Computed values

Calculations on orthorhombic PbIn$_{2}$Te$_{2}$Se$_{2}$ [Cccm] with r²SCAN+rVV10 yield a per-atom electron population of the occupied Pb(6s) states of 2.0, a centre of gravity of the occupied Pb 6s states with respect to the top of the valence band of -7.32 eV, a per-atom electron population of the occupied Pb(6p) states of 1.6, a per-atom electron population of the occupied In(5s) states of 1.1, a centre of gravity of the occupied In 5s states with respect to the top of the valence band of -5.46 eV and a per-atom electron population of the occupied In(5p) states of 1.6.